Task: estimate the PET-OMAD-S (machine-learned potential) result for Ta8AlGaGe2 (space group P422).
Answer: volume 16.6 Å³/atom

Task: estimate the r²SCAN result for GaAl7N8 (space group Cm).
Answer: highest mode slope 4.0 cm-1/GPa, highest mode Gruneisen parameter 1.11, least Gruneisen parameter of modes from 50 cm-1 -0.18 and bulk modulus 209 GPa

Task: estimate the r²SCAN+rVV10 result for Ge2SiAs3 (space group C2/m) (at a temperature of 300 K).
Answer: cubic forces at classical thermal displacements percent of harmonic 15, four phonon percent of heat carrying phonons scattering 6 and tunnelling percent of conductivity 0.00

Q: What does MEAM (force field) give for V5Ni (space group P2/m) (+1% biaxial strain in the (001) plane) (remark: without LO-TO splitting)?
A: The top optical phonon is 310 cm-1.